Crystal & Space group & System & Functional & Result \\
\hline
ordered PbMg3Se2Te1.5S0.5 & Fmm2 & -1% biaxial strain parallel to (001) & HSE06 & computed smallest direct gap 2.082 eV; energy relative to the unstrained cell 0.662 meV/atom; mean in-plane stress, positive in tension -0.338 GPa \\
In2GaF5 & I4mm & - & HSE06 & computed smallest direct gap 3.496 eV \\
ordered Cs0.5K0.5InF3 & R3 & +1.6% biaxial strain parallel to (10-10) & LDA & computed smallest direct gap 3.242 eV \\
Au2Al2SeS3 & C2 & on the lattice of Ag2Al2SeS3 & AK13 & computed smallest direct gap 2.973 eV \\
Ba2MgP2 & Cmc21 & (100) facet, 6.6 Å thick film & HSE06 & computed smallest direct gap 0.786 eV \\
CaAl2Te4 & P4/nbm & +1% (001) biaxial strain, out-of-plane dimension fixed & ωB97X & computed smallest direct gap 6.194 eV \\
CsNa2AsSe4 & I-42m & - & HSE06 & computed smallest direct gap 2.442 eV; hole mass (harmonic mean over directions) 1.536 m_e \\
ScInZnSe3 & Cmcm & -1% biaxial strain parallel to (010) & HSE06 & computed smallest direct gap 2.079 eV; energy relative to the unstrained cell 1.368 meV/atom; mean in-plane stress, positive in tension -0.880 GPa \\
K3ClBr2 & P-3m1 & - & GW (G0W0 from HSE06) & computed smallest direct gap 7.630 eV \\
InBNP & R3m & - & HSE06 & computed smallest direct gap 0.928 eV; hole mass (harmonic mean over directions) 0.297 m_e \\
C2H4S2 & Pna21 & pressure: 3 GPa & HISS & computed smallest direct gap 3.599 eV \\
Si4H8N2S2 & C2/c & - & HSE06 & computed smallest direct gap 4.824 eV \\